monoclinic RhIr₂Pt₂ (space group C2/m) was studied in DFT-r2SCAN, where its absorption of a small sphere in water (400 to 700 nm) equals 7.4 μm²/μm³ and its absorption of a small sphere in water (700 to 1350 nm) equals 1.6 μm²/μm³.
tetragonal La₂Pt₆GaB (space group I4mm) was studied in DFT-r2SCAN, where its absorption of a small sphere in water (400 to 700 nm) equals 14 μm²/μm³ and its absorption of a small sphere in water (700 to 1350 nm) equals 3.3 μm²/μm³.
tetragonal Pd₅InAs (space group P4/mmm) was studied in DFT-r2SCAN, where its absorption of a small sphere in water (400 to 700 nm) equals 17 μm²/μm³ and its absorption of a small sphere in water (700 to 1350 nm) equals 3.6 μm²/μm³.
Within r2SCAN+rVV10, tetragonal La₅AsTe₄ (space group I4/mmm) is found to have an absorption of a small sphere in water (400 to 700 nm) of 12 μm²/μm³ and an absorption of a small sphere in water (700 to 1350 nm) of 23 μm²/μm³.
Within r2SCAN+rVV10, rhombohedral BaSrNiGa (space group R3m) is found to have an absorption of a small sphere in water (400 to 700 nm) of 37 μm²/μm³ and an absorption of a small sphere in water (700 to 1350 nm) of 7.6 μm²/μm³.
Within DFT-r2SCAN, orthorhombic Pr₂AuP₃ (space group Pnma) is found to have an absorption of a small sphere in water (400 to 700 nm) of 11 μm²/μm³ and an absorption of a small sphere in water (700 to 1350 nm) of 3.6 μm²/μm³.
Within DFT-r2SCAN, tetragonal Mg₂ZnIn (space group I4/mmm) is found to have an absorption of a small sphere in water (400 to 700 nm) of 6.2 μm²/μm³ and an absorption of a small sphere in water (700 to 1350 nm) of 2.5 μm²/μm³.
Within DFT-r2SCAN, monoclinic ZrAgZn (space group C2/m) is found to have an absorption of a small sphere in water (400 to 700 nm) of 17 μm²/μm³ and an absorption of a small sphere in water (700 to 1350 nm) of 5.3 μm²/μm³.
cubic BaIrSb (space group P2₁3) was studied in r2SCAN+rVV10, where its absorption of a small sphere in water (400 to 700 nm) equals 19 μm²/μm³ and its absorption of a small sphere in water (700 to 1350 nm) equals 6.2 μm²/μm³.
tetragonal LaScPt₂Al (space group I4̄m2) was studied in DFT-r2SCAN, where its absorption of a small sphere in water (400 to 700 nm) equals 21 μm²/μm³ and its absorption of a small sphere in water (700 to 1350 nm) equals 6.0 μm²/μm³.
tetragonal NiPdCu₄ (space group P4/mmm) was studied in DFT-r2SCAN, where its absorption of a small sphere in water (400 to 700 nm) equals 19 μm²/μm³ and its absorption of a small sphere in water (700 to 1350 nm) equals 4.3 μm²/μm³.
Co3Sn7 (space group Im-3m) was studied in DFT-r2SCAN, where its absorption of a small sphere in water (400 to 700 nm) equals 8.1 μm²/μm³ and its absorption of a small sphere in water (700 to 1350 nm) equals 3.2 μm²/μm³.
monoclinic Pd₂Cu₃Zn (space group C2/m) was studied in DFT-r2SCAN, where its absorption of a small sphere in water (400 to 700 nm) equals 23 μm²/μm³ and its absorption of a small sphere in water (700 to 1350 nm) equals 4.2 μm²/μm³.
Within DFT-r2SCAN, IrSe2 (space group Pnma) is found to have an absorption of a small sphere in water (400 to 700 nm) of 11 μm²/μm³ and an absorption of a small sphere in water (700 to 1350 nm) of 3.1 μm²/μm³.
Within DFT-r2SCAN, tetragonal Ca₂Pt₃ZnAl₄ (space group P4̄m2) is found to have an absorption of a small sphere in water (400 to 700 nm) of 27 μm²/μm³ and an absorption of a small sphere in water (700 to 1350 nm) of 3.5 μm²/μm³.
trigonal La₃GeS₂ (space group P3̄m1) was studied in r2SCAN+rVV10, where its absorption of a small sphere in water (400 to 700 nm) equals 18 μm²/μm³ and its absorption of a small sphere in water (700 to 1350 nm) equals 12 μm²/μm³.